Calculated properties

Formula, Space group, System, Method, Remark, Result
MnRb3H5(100) surface, "I4/mcm, #140", "terminated by Rb over 2 H, from the bulk band edges", DFT (r2SCAN), -, valence band maximum below the vacuum level 3.51 eV
amorphous Si2N2O, -, Sn on Si's site, hybrid DFT (HSE06), this method missed its lab check in oxides; a learned potential made the glass; often inside a band, "std. dev. over sites, vertical level vs. VBM, 0 → -1 0.45 eV; std. dev. over sites, vertical level vs. VBM, -1 → -2 0.29 eV"